Computed values

formula & symmetry & functional & remark & result \\
\hline
BaSrLaIn5As6 & No. 156 & r2SCAN+rVV10 & - & net magnetic moment 0.00 μB/formula unit \\
Fe5Ru & No. 12 & r²SCAN & another spin order may be lower & magnetic moment per formula unit 13.99 μB \\
Pu4BiSb3 & Pm-3m & HSE06 & another spin order may be lower & net magnetic moment 20.08 μB per formula unit \\
ZrAl2Si & Pmma & r²SCAN & - & total magnetic moment 0.00 μB per formula unit \\
Ag16GaAl15Se8S24 & No. 1 & r2SCANh & - & total magnetic moment 0.00 μB per formula unit \\
Sc4TiCd5 & No. 123 & PBEsol & another spin order may be lower & total spin moment per formula unit 0.68 μB \\
lautite (CuAsS) & No. 62 & r²SCAN & - & net moment per formula unit 0.00 μB \\
SbOF (antimony(III) oxyfluoride) & No. 4 & r2SCAN+rVV10 & - & net magnetic moment per f.u. 0.00 Bohr magnetons \\
AgCuFe2O4 & No. 187 & HSE06 & doubtful: the run may have ended in a false, metastable or unconverged electronic or spin state; other calculations of this phase find no net moment & total magnetic moment 2.0 μB per formula unit \\
HfVO4 & No. 12 & r2SCAN+U & the magnetic order is undecided & net moment 1.00 μB/formula unit \\
LaSi3As5 & No. 63 & r2SCAN+rVV10 & - & net magnetic moment 0.00 μB per formula unit \\
V3As2 & No. 83 & r²SCAN & - & net magnetic moment 1.0 μB/formula unit \\
Pr2HfAs2F4 & P-3m1 & r²SCAN & 4f moments left out & magnetic moment per formula unit 0.00 μB \\
Y3ZnC & No. 221 & r²SCAN & - & magnetic moment per formula unit 1.03 μB \\
MnFe8 & No. 139 & WC & - & total spin moment 17.31 μB per formula unit \\
TlZrF7 & No. 14 & PBEsol & - & net magnetic moment 0.00 μB per formula unit \\